We ran HSE on MnFe8Pt3Pd4 (No. 99) (remark: another spin order may be lower) and found that its magnetic moment is 32.63 μB/formula unit.

When PrRe4Si2 (No. 65) is calculated with GGA-PBEsol (remark: 4f moments left out), the magnetic moment is 0.00 μB/formula unit.

When Hg3O2Cl2 (I213) is calculated with HSE06+D3, the magnetic moment is 0.00 μB/formula unit.

We ran r²SCAN on Li2Ni2Ga3 (No. 160) and found that its magnetic moment is 0.00 μB/formula unit.

When Co2Cu5Ni (P2/m) is calculated with r²SCAN (remark: another spin order may be lower), the magnetic moment is 3.79 μB/formula unit.

We ran r²SCAN on NiCo2Sn2 (No. 51) (remark: another spin order may be lower) and found that its magnetic moment is 1.08 μB/formula unit.

We ran r2SCAN+U on CoGeF6 (No. 148) and found that its magnetic moment is 0.00 μB/formula unit.

When CuPt2ScO6 (No. 2) is calculated with r²SCAN (remark: the magnetic order is undecided), the magnetic moment is 0.11 μB/formula unit.

We ran GGA-PBEsol on Zr5Sc3Fe2Co6 (No. 5) (remark: doubtful: it relaxed to a cell whose proportions differ from the given one's by over 8%; another spin order may be lower) and found that its magnetic moment is 3.21 μB/formula unit.

When Sn2GeO6 (No. 58) is calculated with r2SCAN+rVV10, the magnetic moment is 0.00 μB/formula unit.

We ran r²SCAN on SrP2O6 (strontium metaphosphate) (No. 14) and found that its magnetic moment is 0.00 μB/formula unit.

When Sr4MnCuO6 (No. 12) is calculated with PBEsol+SOC (remark: another spin order may be lower), the magnetic moment is 4.00 μB/formula unit.